trigonal Ag<sub>2</sub>ZnTiO<sub>4</sub> [P-3m1] was studied in DFT (PBEsol) (remark: another spin order may be lower), where its net moment per formula unit equals 0.54 μB.
hexagonal MnGa<sub>2</sub>In<sub>6</sub> [P-62m] was studied in HSE12 (remark: another spin order may be lower), where its net moment per formula unit equals 4.14 μB.
orthorhombic BaSr<sub>3</sub>Pt<sub>5</sub> [Pbcm] was studied in DFT (r2SCAN), where its net moment per formula unit equals 0.00 μB.
Within DFT (PBEsol), tetragonal RhCu [P4/mmm] is found to have a net moment per formula unit of 0.41 μB.
monoclinic PdTa<sub>2</sub>S<sub>6</sub> [C2/m] was studied in r2SCAN+rVV10, where its net moment per formula unit equals 0.00 μB.
N3H [Cc] was studied in r2SCAN+rVV10, where its net moment per formula unit equals 0.00 μB.
Within r2SCAN+rVV10, tetragonal Be<sub>11</sub>SiB<sub>2</sub>C<sub>4</sub> [P-4m2] is found to have a net moment per formula unit of 0.00 μB.
Within HLE17, TiCoIrAl [Pmmm] (remark: another spin order may be lower) is found to have a net moment per formula unit of 1.01 μB.
rhombohedral CaLa<sub>2</sub>ZrO<sub>6</sub> [R3] was studied in DFT (r2SCAN), where its net moment per formula unit equals 0.00 μB.
Within DFT (r2SCAN), rhombohedral LiCr<sub>2</sub>IO<sub>6</sub> [R3] is found to have a net moment per formula unit of 0.00 μB.
Within r2SCAN+U+rVV10, rhombohedral TlMnCl<sub>4</sub> [R-3] is found to have a net moment per formula unit of 4.00 μB.
Within DFT-LDA, tetragonal FeTi<sub>2</sub>Ge<sub>2</sub> [P4/mbm] (remark: other calculations of this phase find no net moment) is found to have a net moment per formula unit of 0.90 μB.
Within hybrid DFT (HSE06), orthorhombic LaPrPt<sub>10</sub> [Immm] (remark: another spin order may be lower) is found to have a net moment per formula unit of 2.00 μB.
Within DFT (r2SCAN), V2Ru2Ge [R-3m] is found to have a net moment per formula unit of 0.00 μB.
tetragonal Ta<sub>5</sub>Sn<sub>2</sub>Si [I4/mcm] was studied in DFT (r2SCAN), where its net moment per formula unit equals 0.00 μB.
Within DFT (r2SCAN), cubic RhPdZn<sub>2</sub> [Fm-3m] is found to have a net moment per formula unit of 0.00 μB.
Within r2SCAN+rVV10, tetragonal CsPt<sub>3</sub>CdIn<sub>4</sub> [P-4m2] is found to have a net moment per formula unit of 0.00 μB.
delafossite cuprous chromite was studied in AM05 (remark: in its own antiferromagnetic order), where its net moment per formula unit equals 0.00 μB.
Within DFT (PBEsol), rhombohedral Nb<sub>2</sub>In<sub>7</sub>C [R-3m] is found to have a net moment per formula unit of 0.00 μB.
Within LDA+U, tetragonal strontium nickel molybdate [I4/m] (remark: other calculations of this phase find no net moment) is found to have a net moment per formula unit of 2.0 μB.
rhombohedral CrWN<sub>2</sub> [R3m] was studied in vdW-DF-cx (remark: not the ground state), where its net moment per formula unit equals 2.21 μB.
Within DFT (PBE), hexagonal BaAlSi [P6<sub>3</sub>/mmc] is found to have a net moment per formula unit of 0.00 μB.
monoclinic Re<sub>8</sub>OsSiAs<sub>20</sub> [C2/m] was studied in r2SCAN+rVV10, where its net moment per formula unit equals 0.00 μB.
orthorhombic rubidium hydroxide [Cmc2<sub>1</sub>] was studied in DFT (PBE), where its net moment per formula unit equals 0.00 μB.
Within r2SCAN+U, triclinic BiCrGeO<sub>5</sub> [P-1] is found to have a net moment per formula unit of 0.00 μB.
monoclinic Na(HF)<sub>2</sub>F·H<sub>2</sub>O [Cc] was studied in r2SCAN+rVV10, where its net moment per formula unit equals 0.00 μB.
orthorhombic Co<sub>3</sub>Ga [Immm] was studied in PBEsol+SOC, where its net moment per formula unit equals 4.30 μB.
Within r2SCAN+U, tetragonal Mg<sub>2</sub>Co<sub>4</sub>GeO<sub>8</sub> [I4/mmm] is found to have a net moment per formula unit of 0.00 μB.
Within hybrid DFT (HSE06), orthorhombic K<sub>2</sub>MgSnO<sub>4</sub> [Pca2<sub>1</sub>] is found to have a net moment per formula unit of 0.00 μB.
Within DFT (r2SCAN), tetragonal HoInH [P4/mmm] (remark: 4f moments left out) is found to have a net moment per formula unit of 0.5 μB.
Hf3(BO3)4 [R32] was studied in DFT (PBE), where its net moment per formula unit equals 0.00 μB.
Within DFT (r2SCAN), Cr3HfCN3 [P4/mmm] (remark: another spin order may be lower) is found to have a net moment per formula unit of 8.39 μB.